DFT results

According to r²SCAN, ZrRu2Zn (space group P4/mmm) has a unit cell volume of 60.84 Å³ and a number of formula units Z of 1.
At the r2SCAN+U level, 1:2 ordered perovskite barium cobalt niobate shows a cell volume of 206.1 Å³ and a number of formula units Z of 1.
At the PBEsol level, ZrCuGe (space group P4/nmm, #129) shows a unit-cell volume of 95.73 Å³ and a number of formula units Z of 2.
According to GFN1-xTB (tight binding), In₄PAs₃ (space group Amm2, #38) has a volume of the unit cell of 442.5 Å³ and a number of atoms in the cell of 16.
At the r²SCAN level, Ca4ZnTa3N8 (space group R-3m) shows a unit-cell volume (hexagonal axes) of 581.3 Å³ and a number of formula units Z of 3.
At the MACE-MPA-0 (machine-learned potential) level, KAu₂PO₄ (space group I4̄2m, #121) shows a cell volume (16 atoms) of 254.2 Å³.
At the r²SCAN level, ThCr2Si2-type LaNi₂As₂ shows a volume of the conventional unit cell of 173.5 Å³, a number of formula units Z of 2 and a volume per atom of 17.35 Å³.
At the r²SCAN level, beta-diniobium carbide shows a unit cell volume (Z = 3) of 126.5 Å³ and a volume per atom of 14.05 Å³.
At the MACE-MPA-0 (machine-learned potential) level, Ba₁₀InAl₁₀Sb (space group Pmm2, #25) shows a conventional cell volume (22 atoms) of 716.2 Å³ and a volume per atom of 32.56 Å³.
According to r2SCAN+D3(BJ)-ATM, Sc₂SnC (space group R3̄m, #166) has a volume of the unit cell (hexagonal axes, Z = 3) of 216.8 Å³.
According to PBEsol, Ti₄SiN₃ (space group P6₃/mmc, #194) has a cell volume V of 170.9 Å³ and a number of atoms in the cell of 16.
At the WC level, PbHgS₂ (space group P3m1, #156) shows a volume of the unit cell (4 atoms) of 105.6 Å³.
According to r²SCAN, WRu₃ (space group P6₃/mmc, #194) has a unit cell volume of 112.4 Å³ and a number of formula units Z of 2.
At the PET-OMat-S (machine-learned potential) level, KLaZr₂Se₆ (space group P4/mmm, #123) shows a volume of the unit cell (10 atoms) of 287.2 Å³ and a volume per atom of 28.72 Å³.
At the r²SCAN level, Ta₂NiRh₅ (space group Pbam, #55) shows a volume of the unit cell (16 atoms) of 225.1 Å³ and a volume per atom of 14.07 Å³.
According to WC, NbCu₂ (space group Immm, #71) has a conventional cell volume of 81.11 Å³ and a number of formula units Z of 2.
According to r2SCAN+rVV10, C₅H₆N₂O₂S (space group P1̄, #2) has a cell volume V (32 atoms) of 317.4 Å³.
At the SCAN level, Li2SnF6 (space group P-31m) shows a unit-cell volume of 94.28 Å³, a number of atoms in the cell of 9 and a volume per atom of 10.48 Å³.
According to r²SCAN, CsCo₂NbSe₆ (space group C2, #5) has a volume of the unit cell of 553.2 Å³ and a number of formula units Z of 2.
According to r²SCAN, Sc3Ru2Au (space group P4/mmm) has a cell volume (Z = 1) of 103.7 Å³.
At the LDA level, ZrRhPdCu (space group Pmmm, #47) shows a cell volume of 57.50 Å³, a number of formula units Z of 1 and a volume per atom of 14.37 Å³.
According to r²SCAN, KAgBeF₅ (space group C2/c, #15) has a volume of the unit cell of 458.6 Å³ and a number of formula units Z of 4.
At the r²SCAN level, Na₂AuPb (space group F4̄3m, #216) shows a unit cell volume (Z = 4) of 361.6 Å³.
According to PBEsol, hcp Co (space group P63/mmc) has a volume of the conventional unit cell of 20.63 Å³, a number of atoms in the cell of 2 and a volume per atom of 10.31 Å³.